Calculated properties

barium molybdate(VI) [Ia3̄d, #230]; r²SCAN+U+rVV10; magnetic moment per formula unit: 0.00 μB
CoNi₂In₃ [P4/mmm, #123]; r²SCAN+SOC (remark: another spin order may be lower); magnetic moment per formula unit: 1.46 μB
CrFeRh₄Ge₂ [R3̄m, #166]; r²SCAN (remark: another spin order may be lower); magnetic moment per formula unit: 9.15 μB
GaSbO₃ [R3̄, #148]; r²SCAN+rVV10; magnetic moment per formula unit: 0.00 μB